DFT results

| Compound | Space group | Functional | Lowest optical phonon frequency at Γ (imaginary shown as negative) [1/cm] |
|---|---|---|---|
| rhombohedral LaYO2 (lanthanum yttrium oxide) | R-3m | DFT (r2SCAN) | 97.15 |
| cubic MgTaRh2 intermetallic | Fm-3m | SG4 | 158.6 |